ZrNb2N [P4/nmm] by PBEsol+DMFT → maximum dynamically screened moment of a d shell in the paramagnetic state 0.137 μ_B, instantaneous d-shell moment (maximum over sites) 1.732 μ_B, quasiparticle mass enhancement 1/Z 1.097
MoZrSeTe₃ [P3m1, trigonal] by PBEsol+DMFT → maximum dynamically screened moment of a d shell in the paramagnetic state 0.058 μ_B, instantaneous d-shell moment (maximum over sites) 1.812 μ_B, quasiparticle mass enhancement 1/Z 1.023
Co₂NiAg₃ [P3m1, trigonal], +1% biaxial strain in the (0001) plane by PBEsol+DMFT → maximum dynamically screened moment of a d shell in the paramagnetic state 1.645 μ_B, instantaneous d-shell moment (maximum over sites) 1.873 μ_B
LaCuSb₂O₇Cl [P4/mmm, tetragonal], at 12 GPa by PBEsol+DMFT → maximum dynamically screened moment of a d shell in the paramagnetic state 0.840 μ_B, instantaneous d-shell moment (maximum over sites) 0.931 μ_B
HfZr₂VN₄ [Cm, monoclinic], -0.75% uniaxial strain along [100] by PBEsol+DMFT → maximum dynamically screened moment of a d shell in the paramagnetic state 1.953 μ_B, instantaneous d-shell moment (maximum over sites) 2.434 μ_B
CdI2-type NiTe₂ by PBEsol+DMFT → maximum dynamically screened moment of a d shell in the paramagnetic state 0.076 μ_B, instantaneous d-shell moment (maximum over sites) 1.004 μ_B, quasiparticle mass enhancement 1/Z 1.134
VB [I41/amd] by PBEsol+DMFT → maximum dynamically screened moment of a d shell in the paramagnetic state 0.058 μ_B, instantaneous d-shell moment (maximum over sites) 1.765 μ_B, quasiparticle mass enhancement 1/Z 1.177
MnAl [Pm3̄m, cubic], +1% biaxial strain in the (111) plane by PBEsol+DMFT → maximum dynamically screened moment of a d shell in the paramagnetic state 2.605 μ_B, instantaneous d-shell moment (maximum over sites) 2.994 μ_B
Ti₂GaN [R3̄m, rhombohedral], at 5 GPa by PBEsol+DMFT → maximum dynamically screened moment of a d shell in the paramagnetic state 0.092 μ_B, instantaneous d-shell moment (maximum over sites) 1.547 μ_B, quasiparticle mass enhancement 1/Z 1.183
ZrMn₂Ti₃Nb₃Au₃ [Cmm2, orthorhombic] by PBEsol+DMFT → maximum dynamically screened moment of a d shell in the paramagnetic state 3.073 μ_B, instantaneous d-shell moment (maximum over sites) 3.375 μ_B
RbFeCl₃ [Pm3̄m, cubic] by PBEsol+DMFT → maximum dynamically screened moment of a d shell in the paramagnetic state 3.836 μ_B, instantaneous d-shell moment (maximum over sites) 3.857 μ_B
Li₁₄Cu₂O₉ [P3̄, trigonal] by PBEsol+DMFT → maximum dynamically screened moment of a d shell in the paramagnetic state 0.927 μ_B, instantaneous d-shell moment (maximum over sites) 0.968 μ_B
Co₃Ga [Fm3̄m, cubic] by PBEsol+DMFT → maximum dynamically screened moment of a d shell in the paramagnetic state 1.699 μ_B, instantaneous d-shell moment (maximum over sites) 1.915 μ_B
TiFePt₂, (100) film, about 8 Å thick ({110} on the underlying tetragonal axes) by PBEsol+DMFT → maximum dynamically screened moment of a d shell in the paramagnetic state 2.722 μ_B, instantaneous d-shell moment (maximum over sites) 2.868 μ_B
B2 NiAl [Pm3̄m, cubic] by PBEsol+DMFT → maximum dynamically screened moment of a d shell in the paramagnetic state 0.049 μ_B, instantaneous d-shell moment (maximum over sites) 0.931 μ_B, quasiparticle mass enhancement 1/Z 1.160
Ti₂Mo₂C₃ [C2/m, monoclinic] by PBEsol+DMFT → maximum dynamically screened moment of a d shell in the paramagnetic state 0.057 μ_B, instantaneous d-shell moment (maximum over sites) 1.736 μ_B, quasiparticle mass enhancement 1/Z 1.093
Ba₃ScFe₂O₉ [P3̄m1, trigonal] by PBEsol+DMFT → maximum dynamically screened moment of a d shell in the paramagnetic state 3.414 μ_B, instantaneous d-shell moment (maximum over sites) 3.620 μ_B
W₂VSe₄Te₂ [P3m1, trigonal], -3% biaxial strain in the (0001) plane by PBEsol+DMFT → maximum dynamically screened moment of a d shell in the paramagnetic state 0.929 μ_B, instantaneous d-shell moment (maximum over sites) 2.107 μ_B, quasiparticle mass enhancement 1/Z 1.701
Si₂HfVN₄ [R3m, rhombohedral] by PBEsol+DMFT → maximum dynamically screened moment of a d shell in the paramagnetic state 1.097 μ_B, instantaneous d-shell moment (maximum over sites) 2.050 μ_B, quasiparticle mass enhancement 1/Z 2.027
Pt₃PdNi₄(110) surface [P4mm, tetragonal], 3.8 Å film by PBEsol+DMFT → maximum dynamically screened moment of a d shell in the paramagnetic state 0.771 μ_B, instantaneous d-shell moment (maximum over sites) 1.079 μ_B
CuAgSe3 [C2] by PBEsol+DMFT → maximum dynamically screened moment of a d shell in the paramagnetic state 0.007 μ_B, instantaneous d-shell moment (maximum over sites) 0.308 μ_B, quasiparticle mass enhancement 1/Z 1.000
A15 V3Sn [Pm-3n] by PBEsol+DMFT → maximum dynamically screened moment of a d shell in the paramagnetic state 0.411 μ_B, instantaneous d-shell moment (maximum over sites) 1.961 μ_B, quasiparticle mass enhancement 1/Z 1.435
Sr2CoN2O8 [C2/m], at 2 GPa by PBEsol+DMFT → maximum dynamically screened moment of a d shell in the paramagnetic state 2.825 μ_B, instantaneous d-shell moment (maximum over sites) 2.862 μ_B
WMo2CrN4 [P-6m2], neutral W vacancy, 32-atom cell by PBEsol+DMFT → maximum dynamically screened moment of a d shell in the paramagnetic state 0.562 μ_B, instantaneous d-shell moment (maximum over sites) 1.972 μ_B